DFT results

r2SCAN run on Mn2Cu3O8 (P-1, No. 2) finished: average manganese spin moment with its induced spin polarisation included = 1.72 μ_B